Simulation summary

* Cs2KNa2ReO6 [C2/m]: r²SCAN nearest neighbours (Re–O) 1.89 Å, nearest neighbours (Na–O) 2.24 Å, nearest neighbours (K–O) 2.68 Å, nearest neighbours (Cs–O) 2.94 Å
* K$_2$(SH)(SeH) [Pm]: r²SCAN volume 24.5 Å³ per atom
* InAl4Sb5 [Imm2]: r2SCAN+rVV10 bulk over shear modulus 1.82, longitudinal sound speed 4.55 km/s, transverse sound speed 2.56 km/s, mean sound speed 2.85 km/s, Debye temperature 273 K, minimum lattice thermal conductivity 0.56 W/(m K)
* Ba$_4$Cu$_3$O$_6$Se [Im-3m]: r²SCAN electrons per atom (filled shells, Se 4p) 5.3, band centre from the Fermi level (filled shells, Se 4p) -2.11 eV
* Ca4Au [Pm-3m]: r²SCAN plasma frequency 3.33 eV, rms Fermi velocity 5.41 ×10⁵ m/s, resistivity times mean free path 26.2 ×10⁻¹⁶ Ω m², spin polarisation of current -7 %
* ScIn(BO$_3$)$_2$ [R-3]: r²SCAN electron Frohlich coupling 2.28, electron polaron binding 172 meV, electron polaron mass 1.1 m_e, hole Frohlich coupling 3.73, hole polaron binding 288 meV, hole polaron mass 4.8 m_e
* Ca$_4$LaTe$_5$ [I4/mmm]: r2SCAN+rVV10 states at the Fermi level 0.19 per eV per atom
* GaAlO3 [R3m]: r²SCAN net moment 0.00 μB per atom
* MgCd$_4$Te$_5$ [I-4m2], point defect Li$_{Mg}$: DD-RSH-CAM (remark: further charges may be stable) transition level above valence band (+1/-1) 0.25 eV, transition level below conduction band (+1/-1) 2.05 eV
* Ca$_8$Cu$_3$In$_4$N$_5$ [Immm]: r²SCAN elastic constant (C44) 41.7 GPa, elastic constant (C55) 32.4 GPa, elastic constant (C66) 31.6 GPa
* P$_2$SeO$_7$ [Pa-3]: r²SCAN nearest neighbours (P–O) 1.51 Å, nearest neighbours (Se–O) 2.00 Å
* Pt$_2$NiAl$_3$ [R3m]: r²SCAN lattice constant a 4.048 Å, lattice constant c 20.86 Å, density 8.915 g/cm³, mean distance to the nearest neighbour 2.500 Å